Task: estimate the r²SCAN+rVV10 result for monoclinic Ba<sub>6</sub>PdAs<sub>2</sub>N [P2<sub>1</sub>/c].
Answer: energy above hull 71 meV/atom, cohesive energy 3.80 eV/atom, states at Fermi level 0.08 per eV per atom, unenhanced Sommerfeld coefficient 1.9 mJ/(mol K²) and density 5.28 g/cm³

Q: What does r2SCAN give for orthorhombic PtSbSe [Pmn2<sub>1</sub>]?
A: The energy above hull is 42 meV/atom, the cohesive energy is 4.04 eV/atom, the states at Fermi level is 0.51 per eV per atom, the unenhanced Sommerfeld coefficient is 3.63 mJ/(mol K²), the density is 9.69 g/cm³ and the formation energy with spin-orbit coupling is -0.428 eV/atom.

Q: What does r2SCAN give for rhombohedral Y<sub>3</sub>Cu<sub>7</sub>Al<sub>2</sub> [R-3m]?
A: The energy above hull is 66 meV/atom, the cohesive energy is 4.18 eV/atom, the states at Fermi level is 0.61 per eV per atom, the unenhanced Sommerfeld coefficient is 17.3 mJ/(mol K²) and the density is 6.55 g/cm³.

Task: estimate the PBEsol+DMFT result for V2TaMoS8 [Imm2].
Answer: electronic heat capacity coefficient γ 31.26 mJ/(mol K²)

Task: estimate the r2SCAN result for orthorhombic Sr<sub>2</sub>Cu<sub>4</sub>Al<sub>5</sub> [Fmmm].
Answer: energy above hull 91 meV/atom, cohesive energy 3.62 eV/atom, states at Fermi level 0.35 per eV per atom, unenhanced Sommerfeld coefficient 9.1 mJ/(mol K²) and density 4.48 g/cm³

Q: What does r²SCAN+rVV10 give for monoclinic Ba<sub>2</sub>SrGa<sub>2</sub>As<sub>4</sub> [C2/m]?
A: The isochoric heat capacity (50 K) is 96.3 J/(mol K), the isochoric heat capacity (100 K) is 169.2 J/(mol K), the isochoric heat capacity (200 K) is 207.9 J/(mol K), the isochoric heat capacity (298 K) is 216.9 J/(mol K), the isochoric heat capacity (600 K) is 222.3 J/(mol K) and the isochoric heat capacity (1000 K) is 224.1 J/(mol K).

Task: estimate the r²SCAN+rVV10 result for rhombohedral AlGeS [R-3m].
Answer: isochoric heat capacity (50 K) 14.1 J/(mol K), isochoric heat capacity (100 K) 33.3 J/(mol K), isochoric heat capacity (200 K) 56.7 J/(mol K), isochoric heat capacity (298 K) 65.4 J/(mol K), isochoric heat capacity (600 K) 72.3 J/(mol K) and isochoric heat capacity (1000 K) 73.8 J/(mol K)

Q: What does r2SCAN give for CuGa<sub>2</sub> with Au substituted for 1 of the 7 Cu atoms and Sb for 1 of the 14 Ga atoms (remark: it fails the test of stability)?
A: The volume change on forming from the elements is -7.22 %, the heat of formation is -0.0409 eV/atom and the energy above competing phases is 0.0769 eV/atom.